Computed values

At the DFT (PBEsol) level, O6 Si2 Zr1 (C222) shows a unit cell volume (Z = 2) of 309.3 Å³.